We ran SCAN+rVV10 on ZnO2 [Pa-3] and found that its volume of the unit cell is 114.6 Å³, its number of atoms in the cell is 12 and its volume per atom is 9.547 Å³.

We ran DFT-r2SCAN on strontium tellurate [P2/c, no. 13] and found that its volume of the unit cell is 175.3 Å³, its number of formula units Z is 2 and its volume per atom is 14.61 Å³.

When In3P2As [P3m1] is calculated with DFT-r2SCAN, the volume of the unit cell is 159.5 Å³ and the number of formula units Z is 1.

When zinc oxide [P4/nmm, no. 129] is calculated with r²SCAN+rVV10, the volume of the unit cell is 44.16 Å³ and the number of formula units Z is 2.

We ran DFT-r2SCAN on Li2MgHfNb2W3O18 [P1] and found that its volume of the unit cell (27 atoms) is 320.2 Å³.

We ran r²SCAN+D3(BJ) on 1T-titanium ditelluride and found that its volume of the unit cell is 80.98 Å³ and its number of formula units Z is 1.

When potassium triselenide [Immm, no. 71] is calculated with r²SCAN+rVV10, the volume of the unit cell (Z = 2) is 280.5 Å³ and the volume per atom is 28.05 Å³.

We ran vdW-DF-cx on Co2SiO4 [Pnma] and found that its volume of the unit cell (Z = 4) is 282.8 Å³.